crystal & space group & method & principal EFG component V$_{zz}$ at the Ba site [×10²¹ V/m²] & EFG asymmetry parameter η at the Ba site & unsigned quadrupole coupling constant (QCC) of Ba [MHz] & highest Ba NQR frequency [MHz] & principal EFG component V$_{zz}$ at the Sr site [×10²¹ V/m²] & EFG asymmetry parameter η at the Sr site \\
\hline
BaSrLaBiO6 & P-1 & r2SCAN & -6.70 & 0.56 & 38.2 & 20.1 & -6.36 & 0.10 \\